Computed values

Task: estimate the HSE06 result for BaInAl3 (F222).
Answer: Γ-point frequency of the computational cell's topmost phonon branch 350.3 cm^-1

Q: What does HSE06 give for ordered Al₀.₇₅Ga₀.₂₅P₀.₅As₀.₂₅Sb₀.₂₅ (Pmm2)?
A: The Γ-point frequency of the computational cell's topmost phonon branch is 410.2 cm^-1 and the ΔE_mix vs. Pmm2 Ga₄P₂AsSb and Pmm2 Al₄P₂AsSb is 10.02 meV atom⁻¹.

Q: What does BEEF-vdW give for PbS₂ (lead(IV) sulfide) (I4/mcm)?
A: The Γ-point frequency of the computational cell's topmost phonon branch is 474.5 cm^-1.

Task: estimate the r²SCAN result for ordered Zn₀.₂₅Cd₀.₇₅S (P6₃mc).
Answer: Γ-point frequency of the computational cell's topmost phonon branch 313.4 cm^-1 and ΔE_mix vs. P63mc CdS and P63mc ZnS 7.325 meV atom⁻¹

Task: estimate the HSE06 result for ordered Hg₀.₂₅Zn₀.₅Cd₀.₂₅Te (Pm).
Answer: Γ-point frequency of the computational cell's topmost phonon branch 175.5 cm^-1 and ΔE_mix vs. Pmm2 HgZn₃Te₄ and Pmm2 HgCd₃Te₄ 3.810 meV atom⁻¹